At the r2SCAN with HSE06 band edges level, a lithium-on-niobium antisite defect in Nb2Li8O9 in No. 2 (2i site at (0.14, 0.12, 0.86)) (remark: further charges may be stable) shows a number of unpaired electrons per defect of charge +1 of 1, a number of unpaired electrons per defect of charge 0 of 0.00, a number of unpaired electrons per defect of charge -1 of 1, a number of unpaired electrons per defect of charge -3 of 1 and a number of unpaired electrons per defect of charge -4 of 0.00.